{"formula": "hexagonal Hf2SiO", "sg": "P6_3/mmc", "case": "+0.5% (0001) biaxial strain", "xc": "GGA-PBEsol", "DOS near EF (about ±0.2 eV) [states/eV per atom]": 0.288, "E_strain [meV/atom]": 0.484, "average in-plane stress (tensile positive) [GPa]": 1.081}
{"formula": "orthorhombic Ni2Bi4O9", "sg": "Pna2_1", "xc": "r2SCAN+U", "volume per atom [A^3/atom]": 13.2}
{"formula": "monoclinic PbGe2Br6", "sg": "C2/m", "xc": "r2SCAN+rVV10 shifted to the HSE06 gap", "direct-transition absorption onset at α = 1 × 10⁴ cm⁻¹ [eV]": 3.25, "calculated excess of the optical onset over the energy gap [eV]": 0.26, "direct-transition absorption onset at α = 10 × 10⁴ cm⁻¹ [eV]": 3.84, "589 nm absorption coefficient due to k-conserving transitions [per μm]": 0.00, "limiting efficiency of a 0.5-micrometre-thick solar cell based on the direct absorption spectrum [%]": 2.7}
{"formula": "orthorhombic Ir2CrMo", "sg": "Pmm2", "case": "193Ir Mössbauer spectroscopy", "xc": "r²SCAN", "average isomer shift relative to Ir metal [mm/s]": 1.10}
{"formula": "YSc4N5", "sg": "C2/m", "case": "(100) surface, 18.6 Å film", "xc": "GGA-PBEsol", "surface electron affinity (EA) [eV]": 3.61}
{"formula": "tetragonal PdSc2La", "sg": "P4/mmm", "xc": "r²SCAN", "enthalpy of formation [eV per atom]": -0.41}
{"formula": "ScAsO3", "sg": "C2/c", "xc": "r²SCAN", "elastic shear modulus [GPa]": 46.4, "Young's modulus E [GPa]": 117, "Poisson's ratio (μ)": 0.26, "theoretical density [g/cm^3]": 4.08, "bulk modulus of elasticity [GPa]": 78.3, "A^U": 0.54}
{"formula": "Pt6CdAg3", "sg": "Pm", "xc": "LDA", "DOS near EF (about ±0.2 eV) [states/eV per atom]": 0.651}
{"formula": "monoclinic RuCuKF6", "sg": "C2", "xc": "r²SCAN", "EFG Vzz (K) [×10²¹ V/m²]": -1.82, "asymmetry parameter of the electric field gradient at K": 0.05, "magnitude of e²qQ/h at the K site [MHz]": 2.65, "highest NQR transition frequency for K [MHz]": 1.33, "EFG Vzz (Cu) [×10²¹ V/m²]": -17.2, "asymmetry parameter of the electric field gradient at Cu": 0.08}
{"formula": "Hf3ZrO8", "sg": "I-42m", "case": "Nb on Hf's site, site 2a at 0 0 0", "xc": "DD-RSH-CAM", "E_ZPL (hole capture, initial charge 0) [eV]": 4.39, "relaxation energy for hole capture in charge state 0 [eV]": 1.20, "mean energy of the phonons coupled to hole capture by a centre of charge 0 [meV]": 72, "lower bound on the Huang–Rhys factor S for hole capture in charge state 0": 16.7, "classical hole capture barrier (q = 0) [eV]": 2.11, "peak photon energy emitted if hole capture by the 0 charge state is radiative [eV]": 3.19}
{"formula": "monoclinic YNa3Cl6", "xc": "r2SCAN+rVV10", "EFG Vzz (Y) [×10²¹ V/m²]": -1.30, "asymmetry parameter of the electric field gradient at Y": 0.78}
{"formula": "monoclinic Fr2SiS4", "sg": "C2/m", "xc": "r2SCAN+rVV10", "energy above the hull (EAH) [meV/atom]": 0.0, "theoretical density [g/cm^3]": 4.43, "SOC-corrected formation energy [eV per atom]": -1.142}
{"formula": "In4AlPSb4", "sg": "R3m", "case": "on the lattice of Ga4AlPSb4", "xc": "r²SCAN", "mean NN distance [Å]": 2.567, "⟨d⟩ from the In site to its 4 NNs [Å]": 2.622}
{"formula": "HfOs on GaN(10-10)", "xc": "r2SCAN with HSE06 band edges", "remark": "this method failed its lab check", "Schottky barrier height for electrons [eV]": 0.60, "Schottky barrier height for holes [eV]": 2.56}
{"formula": "orthorhombic W3Y2O12", "case": "Cl substituting for O, Wyckoff 8d, x = 0.16, y = 0.14, z = 0.21", "xc": "r2SCAN with HSE06 band edges", "E_ZPL (hole capture, initial charge 0) [eV]": 4.16, "relaxation energy for hole capture in charge state 0 [eV]": 1.49, "mean energy of the phonons coupled to hole capture by a centre of charge 0 [meV]": 59, "classical hole capture barrier (q = 0) [eV]": 1.20, "peak photon energy emitted if hole capture by the 0 charge state is radiative [eV]": 2.67, "emission FWHM at 300 K for hole capture in charge state 0 [eV]": 0.77}
{"formula": "rhombohedral CdRb2GeI6", "sg": "R-3", "xc": "r2SCAN+rVV10", "mean Rb Bader volume [Å³]": 31.7, "mean Cd Bader volume [Å³]": 18.7, "mean Ge Bader volume [Å³]": 18.9, "mean I Bader volume [Å³]": 49.6}
{"formula": "orthorhombic BeCs2SiS4", "sg": "Fddd", "xc": "r2SCAN+rVV10", "EFG Vzz (Cs) [×10²¹ V/m²]": 6.62, "asymmetry parameter of the electric field gradient at Cs": 0.35, "magnitude of e²qQ/h at the Cs site [MHz]": 0.549, "highest NQR transition frequency for Cs [MHz]": 0.116, "EFG Vzz (Be) [×10²¹ V/m²]": -0.014, "asymmetry parameter of the electric field gradient at Be": 0.27}
{"formula": "orthorhombic CuRh3V2", "sg": "Cmmm", "xc": "r²SCAN", "nearest-neighbour V–Rh distance [Å]": 2.60, "nearest-neighbour Rh–Cu distance [Å]": 2.61}
{"formula": "Mg2NiCuGa4", "sg": "Amm2", "xc": "r²SCAN", "reflectance at a wavelength of 450 nm [%]": 60, "reflectance at a wavelength of 550 nm [%]": 60, "reflectance at a wavelength of 633 nm [%]": 58, "reflectance at a wavelength of 650 nm [%]": 58}
{"formula": "monoclinic NpCs2O2Br4", "sg": "C2/m", "xc": "r2SCAN+rVV10", "enthalpy of formation [eV per atom]": -2.19}
{"formula": "orthorhombic C7H10N2O", "sg": "Pca2_1", "xc": "r2SCAN+rVV10", "m*h,b [m0]": 3.1, "a-axis hole effective mass [m0]": 4.2, "hole effective mass along [001] [m0]": 5.9}
{"formula": "tetragonal Cu2Ta3ZrHf2", "sg": "I4mm", "xc": "r2SCAN+SOC", "DOS near EF (about ±0.4 eV) [states/eV per atom]": 0.891, "enthalpy of mixing ΔH_mix from the P4/mmm end members HfZr2Cu and HfTa2Cu [meV/atom]": 32.64}
{"formula": "diamond cubic Si", "sg": "Fd-3m", "case": "substitutional Bi adjacent to the Cl interstitial", "xc": "r²SCAN", "remark": "Bi_Si–Cl_i(+2) is lower with its parts further apart", "association energy ((Bi_Si–Cl_i)[2+] formed from Bi_Si[1+] + Cl_i[1+], energy released on pairing) [eV]": -0.44}
{"formula": "trigonal Nb3TiLaBa4O15", "sg": "P3m1", "xc": "r2SCAN shifted to the HSE06 gap", "n⊥c (λ = 589 nm)": 2.27, "refractive index nc at 589 nm": 2.20}